First-principles data

Task: estimate the HISS+SOC result for cubic Pd₇Zn (space group Fm3̄m).
Answer: cell volume V (Z = 4) 471.3 Å³ and volume per atom 14.73 Å³

Task: estimate the r2SCAN+D4 result for Cd4SSe2Te (space group P-4m2).
Answer: cell volume V 232.5 Å³, number of atoms in the cell 8 and volume per atom 29.06 Å³

Q: What does LDA give for hexagonal CdSSeZn (space group P6̄m2)?
A: The cell volume V (8 atoms) is 197.9 Å³ and the volume per atom is 24.74 Å³.

Q: What does r²SCAN give for orthorhombic Ba₂HfS₆Sn (space group Pmn2₁)?
A: The cell volume V is 516.4 Å³, the number of atoms in the cell is 20 and the volume per atom is 25.82 Å³.

Task: estimate the HSE06 result for orthorhombic InNbPb (space group Cmcm).
Answer: cell volume V 260.8 Å³, number of atoms in the cell 12 and volume per atom 21.74 Å³

Task: estimate the PBE result for tetragonal HfO₂PbS (space group P4/mmm).
Answer: cell volume V (Z = 1) 88.35 Å³ and volume per atom 17.67 Å³

Q: What does PBEsol give for Mn2As (space group P4/nmm)?
A: The cell volume V is 78.57 Å³ and the number of atoms in the cell is 6.

Q: What does MACE-MPA-0 (machine-learned potential) give for tetragonal AlBa₂O₆Sb (space group P4/mmm)?
A: The cell volume V (Z = 1) is 133.7 Å³.

Q: What does r²SCAN give for hexagonal CaO₂Ti (space group P6̄m2)?
A: The cell volume V (4 atoms) is 44.48 Å³.

Q: What does r2SCAN+rVV10 give for MgCd2As2 (space group P-3m1)?
A: The cell volume V (Z = 1) is 109.9 Å³.

Q: What does PBEsol give for zinc-blende NiO (space group F-43m)?
A: The cell volume V (Z = 4) is 85.18 Å³.

Task: estimate the LDA result for MAX-phase CGaMn₂.
Answer: cell volume V 82.06 Å³ and number of formula units Z 2

Q: What does PBE give for tetragonal AlO₂PrS (space group P4/mmm)?
A: The cell volume V (Z = 1) is 69.51 Å³.

Task: estimate the PET-OMat-S (machine-learned potential) result for orthorhombic C₂GeSi₂Sn (space group Imm2).
Answer: cell volume V 184.6 Å³ and number of formula units Z 2

Task: estimate the MACE-MPA-0+D3(BJ) (machine-learned potential) result for triclinic Cd₂Hg₄S₃Se₃ (space group P1).
Answer: cell volume V (12 atoms) 330.7 Å³

Q: What does HSEsol give for Sc8AsP5Te2 (space group Immm)?
A: The cell volume V (Z = 2) is 635.7 Å³ and the volume per atom is 19.86 Å³.